Task: estimate the r2SCAN result for NiP [Pbca].
Answer: Cv (T = 50 K) 5.8 J/(mol K), Cv (T = 100 K) 20.4 J/(mol K), Cv (T = 200 K) 37.4 J/(mol K), Cv (T = 298 K) 43.6 J/(mol K), Cv (T = 600 K) 48.2 J/(mol K) and Cv (T = 1000 K) 49.2 J/(mol K)

Task: estimate the r2SCAN result for Ruddlesden–Popper O$_7$Sr$_3$Ti$_2$ [I4/mmm].
Answer: Cv (T = 50 K) 43 J/(mol K), Cv (T = 100 K) 115 J/(mol K), Cv (T = 200 K) 202 J/(mol K), Cv (T = 298 K) 244 J/(mol K), Cv (T = 600 K) 282 J/(mol K) and Cv (T = 1000 K) 293 J/(mol K)

Q: What does r2SCAN give for Sr2BN2I [P21/m]?
A: The Cv (T = 50 K) is 46.2 J/(mol K), the Cv (T = 100 K) is 76.2 J/(mol K), the Cv (T = 200 K) is 105.0 J/(mol K), the Cv (T = 298 K) is 118.8 J/(mol K), the Cv (T = 600 K) is 135.6 J/(mol K) and the Cv (T = 1000 K) is 143.4 J/(mol K).

Task: estimate the r2SCAN result for GaAlO3 [R32].
Answer: Cv (T = 50 K) 4.5 J/(mol K), Cv (T = 100 K) 22.0 J/(mol K), Cv (T = 200 K) 61.0 J/(mol K), Cv (T = 298 K) 85.5 J/(mol K), Cv (T = 600 K) 112.5 J/(mol K) and Cv (T = 1000 K) 120.0 J/(mol K)

Task: estimate the r2SCAN result for Mg4SnGe [R-3m].
Answer: Cv (T = 50 K) 35.4 J/(mol K), Cv (T = 100 K) 88.8 J/(mol K), Cv (T = 200 K) 129.0 J/(mol K), Cv (T = 298 K) 139.8 J/(mol K), Cv (T = 600 K) 147.0 J/(mol K) and Cv (T = 1000 K) 148.8 J/(mol K)

Task: estimate the r2SCAN result for hexagonal BBaF$_2$InO$_3$ [P6$_3$/m].
Answer: Cv (T = 50 K) 40.8 J/(mol K), Cv (T = 100 K) 81.6 J/(mol K), Cv (T = 200 K) 125.6 J/(mol K), Cv (T = 298 K) 148.8 J/(mol K), Cv (T = 600 K) 179.2 J/(mol K) and Cv (T = 1000 K) 191.2 J/(mol K)

Q: What does r2SCAN give for orthorhombic InLaS$_3$Zn [Pnma]?
A: The Cv (T = 50 K) is 56.4 J/(mol K), the Cv (T = 100 K) is 100.8 J/(mol K), the Cv (T = 200 K) is 132.6 J/(mol K), the Cv (T = 298 K) is 141.6 J/(mol K), the Cv (T = 600 K) is 147.6 J/(mol K) and the Cv (T = 1000 K) is 148.8 J/(mol K).

Q: What does r2SCAN give for triclinic Lu$_4$O$_{12}$Zr$_3$ [P1]?
A: The Cv (T = 50 K) is 61 J/(mol K), the Cv (T = 100 K) is 156 J/(mol K), the Cv (T = 200 K) is 298 J/(mol K), the Cv (T = 298 K) is 370 J/(mol K), the Cv (T = 600 K) is 443 J/(mol K) and the Cv (T = 1000 K) is 462 J/(mol K).

Q: What does r2SCAN give for monoclinic O$_7$P$_2$Rb$_2$Sr [C2/c]?
A: The Cv (T = 50 K) is 70 J/(mol K), the Cv (T = 100 K) is 124 J/(mol K), the Cv (T = 200 K) is 180 J/(mol K), the Cv (T = 298 K) is 214 J/(mol K), the Cv (T = 600 K) is 265 J/(mol K) and the Cv (T = 1000 K) is 286 J/(mol K).

Task: estimate the r2SCAN result for monoclinic AgF$_5$Si [C2/c].
Answer: Cv (T = 50 K) 35.7 J/(mol K), Cv (T = 100 K) 65.8 J/(mol K), Cv (T = 200 K) 108.5 J/(mol K), Cv (T = 298 K) 133.7 J/(mol K), Cv (T = 600 K) 161.0 J/(mol K) and Cv (T = 1000 K) 169.4 J/(mol K)

Q: What does r2SCAN give for Hf2TiN [Immm]?
A: The Cv (T = 50 K) is 23.6 J/(mol K), the Cv (T = 100 K) is 50.8 J/(mol K), the Cv (T = 200 K) is 74.4 J/(mol K), the Cv (T = 298 K) is 85.2 J/(mol K), the Cv (T = 600 K) is 95.2 J/(mol K) and the Cv (T = 1000 K) is 98.0 J/(mol K).

Task: estimate the r2SCAN+rVV10 result for monoclinic GeO$_8$S$_2$ [C2/c].
Answer: Cv (T = 50 K) 29 J/(mol K), Cv (T = 100 K) 67 J/(mol K), Cv (T = 200 K) 128 J/(mol K), Cv (T = 298 K) 169 J/(mol K), Cv (T = 600 K) 232 J/(mol K) and Cv (T = 1000 K) 256 J/(mol K)

Task: estimate the r2SCAN+rVV10 result for tetragonal CsSe$_4$Y [P4/nbm].
Answer: Cv (T = 50 K) 67.2 J/(mol K), Cv (T = 100 K) 112.8 J/(mol K), Cv (T = 200 K) 138.0 J/(mol K), Cv (T = 298 K) 144.0 J/(mol K), Cv (T = 600 K) 148.2 J/(mol K) and Cv (T = 1000 K) 149.4 J/(mol K)

Task: estimate the r2SCAN+rVV10 result for tetragonal ordered Mg$_{0.5}$Hg$_{0.25}$Zn$_{0.25}$Se [I$\bar{4}$2m].
Answer: Cv (T = 50 K) 18.0 J/(mol K), Cv (T = 100 K) 32.2 J/(mol K), Cv (T = 200 K) 43.6 J/(mol K), Cv (T = 298 K) 46.8 J/(mol K), Cv (T = 600 K) 49.0 J/(mol K) and Cv (T = 1000 K) 49.6 J/(mol K)

Q: What does r2SCAN+rVV10 give for skippenite (Bi$_2$Se$_2$Te)?
A: The Cv (T = 50 K) is 72.0 J/(mol K), the Cv (T = 100 K) is 105.5 J/(mol K), the Cv (T = 200 K) is 119.5 J/(mol K), the Cv (T = 298 K) is 122.0 J/(mol K), the Cv (T = 600 K) is 124.0 J/(mol K) and the Cv (T = 1000 K) is 124.5 J/(mol K).

Task: estimate the r2SCAN result for orthorhombic FO$_4$PSn [Pnma].
Answer: Cv (T = 50 K) 19.6 J/(mol K), Cv (T = 100 K) 50.4 J/(mol K), Cv (T = 200 K) 93.1 J/(mol K), Cv (T = 298 K) 118.3 J/(mol K), Cv (T = 600 K) 152.6 J/(mol K) and Cv (T = 1000 K) 165.2 J/(mol K)

Task: estimate the r2SCAN result for cubic MnPt$_7$ [Fm$\bar{3}$m].
Answer: Cv (T = 50 K) 81.6 J/(mol K), Cv (T = 100 K) 151.2 J/(mol K), Cv (T = 200 K) 184.8 J/(mol K), Cv (T = 298 K) 192.8 J/(mol K), Cv (T = 600 K) 197.6 J/(mol K) and Cv (T = 1000 K) 199.2 J/(mol K)

Q: What does r2SCAN give for orthorhombic F$_5$O$_2$Sc$_3$ [Pnma]?
A: The Cv (T = 50 K) is 17 J/(mol K), the Cv (T = 100 K) is 72 J/(mol K), the Cv (T = 200 K) is 158 J/(mol K), the Cv (T = 298 K) is 198 J/(mol K), the Cv (T = 600 K) is 235 J/(mol K) and the Cv (T = 1000 K) is 244 J/(mol K).

Task: estimate the r2SCAN+rVV10 result for rhombohedral HfS$_2$ [R$\bar{3}$m].
Answer: Cv (T = 50 K) 17.1 J/(mol K), Cv (T = 100 K) 37.5 J/(mol K), Cv (T = 200 K) 60.3 J/(mol K), Cv (T = 298 K) 67.5 J/(mol K), Cv (T = 600 K) 72.9 J/(mol K) and Cv (T = 1000 K) 74.1 J/(mol K)

Task: estimate the r2SCAN+rVV10 result for InAlS2 [C2/m].
Answer: Cv (T = 50 K) 33.2 J/(mol K), Cv (T = 100 K) 55.6 J/(mol K), Cv (T = 200 K) 78.8 J/(mol K), Cv (T = 298 K) 88.4 J/(mol K), Cv (T = 600 K) 96.8 J/(mol K) and Cv (T = 1000 K) 98.8 J/(mol K)

Q: What does r2SCAN+rVV10 give for cubic Ag$_3$Te$_4$V [P$\bar{4}$3m]?
A: The Cv (T = 50 K) is 92.0 J/(mol K), the Cv (T = 100 K) is 149.6 J/(mol K), the Cv (T = 200 K) is 184.0 J/(mol K), the Cv (T = 298 K) is 192.0 J/(mol K), the Cv (T = 600 K) is 197.6 J/(mol K) and the Cv (T = 1000 K) is 199.2 J/(mol K).

Q: What does r2SCAN give for cubic Ta [Im$\bar{3}$m]?
A: The Cv (T = 50 K) is 11.2 J/(mol K), the Cv (T = 100 K) is 19.8 J/(mol K), the Cv (T = 200 K) is 23.5 J/(mol K), the Cv (T = 298 K) is 24.3 J/(mol K), the Cv (T = 600 K) is 24.8 J/(mol K) and the Cv (T = 1000 K) is 24.9 J/(mol K).
In experiments on it, the heat capacity is 25.7 J/(mol K) (bcc, 298 K).

Task: estimate the r2SCAN result for monoclinic B$_4$LaO$_{12}$Sc$_3$ [C2/c].
Answer: Cv (T = 50 K) 40 J/(mol K), Cv (T = 100 K) 122 J/(mol K), Cv (T = 200 K) 246 J/(mol K), Cv (T = 298 K) 318 J/(mol K), Cv (T = 600 K) 424 J/(mol K) and Cv (T = 1000 K) 466 J/(mol K)

Task: estimate the r2SCAN result for rhombohedral GeO$_{14}$Ti$_3$Y$_4$ [R$\bar{3}$m].
Answer: Cv (T = 50 K) 62 J/(mol K), Cv (T = 100 K) 165 J/(mol K), Cv (T = 200 K) 332 J/(mol K), Cv (T = 298 K) 420 J/(mol K), Cv (T = 600 K) 508 J/(mol K) and Cv (T = 1000 K) 535 J/(mol K)

Q: What does r2SCAN+rVV10 give for SrPtSb [P-6m2]?
A: The Cv (T = 50 K) is 39.3 J/(mol K), the Cv (T = 100 K) is 60.6 J/(mol K), the Cv (T = 200 K) is 70.5 J/(mol K), the Cv (T = 298 K) is 72.9 J/(mol K), the Cv (T = 600 K) is 74.4 J/(mol K) and the Cv (T = 1000 K) is 74.7 J/(mol K).

Task: estimate the r2SCAN+U result for Cr2TiO5 [Cmcm].
Answer: Cv (T = 50 K) 8.0 J/(mol K), Cv (T = 100 K) 40.0 J/(mol K), Cv (T = 200 K) 104.8 J/(mol K), Cv (T = 298 K) 142.4 J/(mol K), Cv (T = 600 K) 181.6 J/(mol K) and Cv (T = 1000 K) 192.8 J/(mol K)

Q: What does r2SCAN+rVV10 give for CuAu-ordered AlCuSe$_2$?
A: The Cv (T = 50 K) is 34.0 J/(mol K), the Cv (T = 100 K) is 62.4 J/(mol K), the Cv (T = 200 K) is 85.6 J/(mol K), the Cv (T = 298 K) is 92.8 J/(mol K), the Cv (T = 600 K) is 98.0 J/(mol K) and the Cv (T = 1000 K) is 99.2 J/(mol K).

Q: What does r2SCAN give for monoclinic B$_2$S$_4$Sr [P2$_1$/c]?
A: The Cv (T = 50 K) is 28.0 J/(mol K), the Cv (T = 100 K) is 63.0 J/(mol K), the Cv (T = 200 K) is 109.2 J/(mol K), the Cv (T = 298 K) is 134.4 J/(mol K), the Cv (T = 600 K) is 161.7 J/(mol K) and the Cv (T = 1000 K) is 169.4 J/(mol K).

Q: What does r2SCAN give for CoNi7 [Fm-3m]?
A: The Cv (T = 50 K) is 24.8 J/(mol K), the Cv (T = 100 K) is 97.6 J/(mol K), the Cv (T = 200 K) is 163.2 J/(mol K), the Cv (T = 298 K) is 182.4 J/(mol K), the Cv (T = 600 K) is 195.2 J/(mol K) and the Cv (T = 1000 K) is 197.6 J/(mol K).

Q: What does r2SCAN+rVV10 give for monoclinic Mg$_3$Se$_2$Te [Cc]?
A: The Cv (T = 50 K) is 46.8 J/(mol K), the Cv (T = 100 K) is 88.2 J/(mol K), the Cv (T = 200 K) is 126.6 J/(mol K), the Cv (T = 298 K) is 138.6 J/(mol K), the Cv (T = 600 K) is 147.0 J/(mol K) and the Cv (T = 1000 K) is 148.8 J/(mol K).

Q: What does r2SCAN give for Sm2OSeF2 [P63/m]?
A: The Cv (T = 50 K) is 30.0 J/(mol K), the Cv (T = 100 K) is 73.2 J/(mol K), the Cv (T = 200 K) is 116.4 J/(mol K), the Cv (T = 298 K) is 132.0 J/(mol K), the Cv (T = 600 K) is 144.6 J/(mol K) and the Cv (T = 1000 K) is 147.6 J/(mol K).

Q: What does r2SCAN give for NASICON-type CaO$_{24}$P$_6$Zr$_4$?
A: The Cv (T = 50 K) is 102 J/(mol K), the Cv (T = 100 K) is 245 J/(mol K), the Cv (T = 200 K) is 448 J/(mol K), the Cv (T = 298 K) is 574 J/(mol K), the Cv (T = 600 K) is 752 J/(mol K) and the Cv (T = 1000 K) is 822 J/(mol K).